## Sr2ZnAl (R3m)
PET-OMat-S (machine-learned potential) results
B0: 24 GPa

## Ti2Ni3Cu3 (R32)
r2SCAN meta-GGA results
B0: 179 GPa

## Th2Al2C3 (Pnnm)
r2SCAN meta-GGA results
B0: 149 GPa

## PbCo2V2O8 (I41cd)
r2SCAN+U results
B0: 90 GPa

## Nb2MoO8 (P1)
r2SCAN meta-GGA results
B0: 140 GPa

## ScMg4Pd5 (P4/mmm)
r2SCAN meta-GGA results
B0: 106 GPa

## TiNb2Ru4Al (R-3m)
r2SCAN meta-GGA results
B0: 245 GPa

## BiMg2InO6 (R3)
r2SCAN meta-GGA results
B0: 147 GPa

## C10H10N4O (Cc)
r2SCAN+rVV10 results
B0: 14 GPa

## ScHfTi2Sb2 (I4mm)
r2SCAN meta-GGA results
B0: 108 GPa

## HfZrTiNi2Pd2As4 (Pm)
r2SCAN meta-GGA results
B0: 142 GPa

## 2H-molybdenum diselenide
OFR2, Reuss's bound, as under hydrostatic pressure results
B0: 25 GPa
observed: bulk modulus = 45.7 GPa

## NdVGe3 (P6_3/mmc)
r2SCAN meta-GGA results
B0: 94 GPa

## LiAl(SeO4)2 (C2)
r2SCAN meta-GGA results
B0: 15 GPa

## TlAlNP (Pmc2_1)
PET-OMAD-S (machine-learned potential) results
B0: 93 GPa

## Ba3GaAlSn2 (Imm2)
r2SCAN meta-GGA results
B0: 34 GPa

## BaAg2GeS4 (I222)
r2SCAN+rVV10 results
B0: 48 GPa

## Sr2LaYSe4 (P2/m)
r2SCAN+rVV10 results
B0: 62 GPa

## Zr2B (R-3m)
r2SCAN meta-GGA results
B0: 125 GPa

## C3H5Br5NNb (Pna21)
HSE06+D3(BJ) results
B0: 9 GPa

## MoBr2Cl2 (Immm)
r2SCAN+D4 results
B0: 18 GPa

## Ce2Rh3Si5 (Ibam)
r2SCAN meta-GGA results
B0: 139 GPa

## Fe2WO6 (R3m)
r2SCAN+U results
B0: 99 GPa

## Gd2HfO5 (Cmcm)
r2SCAN meta-GGA results
B0: 148 GPa